[DFT (r2SCAN)] Pt5Cu3 [P4/mmm]: volume of the conventional unit cell = 111.4 Å³, number of formula units Z = 1
[DFT (r2SCAN)] gamma2-CoZn13: volume of the conventional unit cell = 386.7 Å³, number of atoms in the cell = 28
[MACE-MPA-0 (machine-learned potential)] Al4B4P5As3 [P3m1]: volume of the conventional unit cell = 270.8 Å³, number of formula units Z = 1, volume per atom = 16.93 Å³
[DFT (r2SCAN)] Sr2Cu15Zn2 [R-3m]: volume of the conventional unit cell (hexagonal axes) = 816.8 Å³, number of formula units Z = 3
[DFT (r2SCAN)] orthorhombic TiTaW14 [Cmmm, orthorhombic]: volume of the conventional unit cell = 511.4 Å³, number of formula units Z = 2, volume per atom = 15.98 Å³
[DFT (r2SCAN)] tetragonal TaFe2Ir [P4/mmm, tetragonal]: volume of the conventional unit cell (4 atoms) = 54.56 Å³
[HSE06+D3] monoclinic AgAuB2O4 [C2, monoclinic]: volume of the conventional unit cell = 205.7 Å³, number of formula units Z = 2
[BEEF-vdW] rhombohedral CuAlSn2O6 [R3, rhombohedral]: volume of the conventional unit cell (hexagonal axes) = 342.9 Å³, number of atoms in the cell = 30